{"compound": "high-temperature monoclinic BiPO4", "system": "substitutional N on the O site (N_O), site multiplicity 2, Wyckoff letter e, coordinates 0.76 0.25 0.32", "method": "r²SCAN with HSE06 band edges", "zero-phonon line (ZPL) for electron capture at q = 0 [eV]": 3.61, "Franck–Condon relaxation energy on electron trapping by the 0 charge state [eV]": 1.33, "average phonon energy for electron capture in charge state 0 [meV]": 68, "Huang–Rhys factor S (lower bound, electron capture, q = 0)": 19.6, "classical electron capture barrier ΔE_b (initial charge 0) [eV]": 0.98, "PL peak position for radiative electron capture by the 0 charge state [eV]": 2.28}